With r²SCAN, we obtain for MgScCu (space group P$\bar{6}$2m) a unit cell volume (Z = 3) of 167.4 Å³.
Calculations on Sc2GaAlO6 (space group R3) with GGA-PBE yield a conventional cell volume (hexagonal axes) of 315.3 Å³, a number of atoms in the cell of 30 and a volume per atom of 10.51 Å³.